DFT results

Within rev-vdW-DF2, MnPtAs (P42/mmc, No. 131) (remark: another spin order may be lower) is found to have a net moment m per formula unit of 4.36 μ_B.
BaSrCo2O6 (P-6m2, No. 187) was studied in revTPSS, where its net moment m per formula unit equals 2.00 μ_B.
Within DFT-r2SCAN, Na3MnO4 (I-42m, No. 121) (remark: another spin order may be lower) is found to have a net moment m per formula unit of 2.0 μ_B.
Within DFT-r2SCAN, Mg3MnPd4 (P4/mmm) is found to have a net moment m per formula unit of 0.00 μ_B.